Calculated properties

Compound; Space group; Method; Result
Cu2HgSiSe4; Pmn21; r²SCAN; "RMS displacement per Cartesian direction of Hg atoms at 0 K 4.5 pm; RMS displacement per Cartesian direction of Hg atoms at room temperature 15.4 pm"
ordered Ga0.75Al0.25N; No. 215; r²SCAN; "RMS displacement per Cartesian direction of N atoms at 0 K 4.8 pm; RMS displacement per Cartesian direction of N atoms at room temperature 6.0 pm; RMS displacement per Cartesian direction of Al atoms at 0 K 4.2 pm; RMS displacement per Cartesian direction of Al atoms at room temperature 5.6 pm; RMS displacement per Cartesian direction of Ga atoms at 0 K 3.5 pm; RMS displacement per Cartesian direction of Ga atoms at room temperature 5.6 pm"